First-principles data

Formula & Space group & Case & measured & Functional & Theoretical band-gap energy [eV] \\
\hline
Zn₂TeS & P4̄m2 & - & ZnS0.5Te0.5 (alloy): band gap 2.36 eV & DD-RSH-CAM with spin-orbit coupling & 2.06 \\
Tl₂CdCl₄ & P2₁/m & - & - & HSE06 hybrid DFT & 4.43 \\
Cs₂ZrS₂Cl₂ & I4/mmm & - & - & HSE06 hybrid DFT & 1.05 \\
CaCdSbBr & P3̄m1 & - & - & HSE06+D3 & 1.64 \\
Na₄SnS₄ & P4̄2₁c & - & Na4SnS4 (tetragonal, second modification): band gap 3.25 eV & GGA-PBE & 2.21 \\
Ca2GeSiN4 & I-4 & - & - & HSE06 hybrid DFT & 5.05 \\
IrRhNiAl₃ & P4mm & - & - & GGA-PBEsol & 0.00 \\
rock-salt NaF & - & at 4.5 GPa & NaF (NaCl structure, Fm-3m) at ambient pressure: band gap 11.6 eV & GGA-PBEsol & 6.59 \\